Simulation summary

With HSE06, we obtain for MgNiGe₂ in Cmcm a cell volume (16 atoms) of 261.7 Å³ and a volume per atom of 16.35 Å³.

Calculations on Li₄Ag₂F₁₁ in Cm with r2SCAN yield a cell volume (Z = 2) of 403.9 Å³.

With PBEsol, we obtain for Na₃Cu₅O₄ in Cm a cell volume of 327.2 Å³, a number of atoms in the cell of 24 and a volume per atom of 13.63 Å³.

With r2SCAN, we obtain for Sc₃SiSe₂ in C2/m a cell volume of 493.4 Å³, a number of formula units Z of 4 and a volume per atom of 20.56 Å³.

Calculations on Ti2ZrNi in P4/mmm with HSE06 yield a cell volume of 66.05 Å³ and a number of formula units Z of 1.

With r2SCAN, we obtain for PbNbO₃ in Pm3̄m a cell volume (Z = 1) of 66.84 Å³.

With r2SCAN, we obtain for K2NiVF6 in Fm-3m a cell volume of 536.0 Å³ and a number of atoms in the cell of 40.

Calculations on TiS₂ in I4̄2d with MACE-MPA-0 (machine-learned potential) yield a cell volume of 328.6 Å³, a number of formula units Z of 4 and a volume per atom of 27.39 Å³.

With r2SCAN, we obtain for Ba₃Ge₄ in Cmcm a cell volume of 919.8 Å³ and a number of formula units Z of 4.

With PBE, we obtain for CsAu₅Sn₄ in P3̄m1 a cell volume of 274.8 Å³, a number of atoms in the cell of 10 and a volume per atom of 27.48 Å³.

With PET-OMat-S (machine-learned potential), we obtain for Ti3Mo2Ni in P4/mmm a cell volume (Z = 1) of 90.66 Å³.

Calculations on BiPd in Pm3̄m with PBE yield a cell volume of 43.35 Å³ and a number of atoms in the cell of 2.

With r2SCAN, we obtain for Ni₂₄OsSi₇ in Pm3̄m a cell volume (32 atoms) of 337.9 Å³ and a volume per atom of 10.56 Å³.

With r2SCAN, we obtain for CaAgReO₅ in P4/nmm a cell volume (Z = 2) of 257.8 Å³.

With r2SCAN, we obtain for RuB in Cmcm a cell volume of 77.28 Å³, a number of atoms in the cell of 8 and a volume per atom of 9.660 Å³.

With HSE06, we obtain for Mn₂B in I4/mcm a cell volume (12 atoms) of 100.2 Å³.